r²SCAN gives Rb3Ir2H9 [P6_3/mmc, #194] an electron effective mass in the ab plane of 1.9 m_0 and an electron effective mass me* along the c direction of 0.79 m_0.
r²SCAN predicts that CsSr4YAs4 [Cc, #9] has a crystallographic density Dx of 4.35 g/cm3, an energy relative to the most stable decomposition products of 37 meV per atom and a cohesive energy per atom of 3.65 eV/atom.
r2SCAN+rVV10 predicts that an I4/mmm MoSi2 (110)/I-42d ZnSiAs2 (110) stack has a shortest film–substrate distance of 2.37 angstrom and an interfacial dipole shift of -0.570 eV.
r²SCAN predicts that LiSbS2 [R-3, #148] has an unsigned quadrupole coupling constant (QCC) of Sb of 350 MHz and a highest Sb NQR frequency of 102 MHz.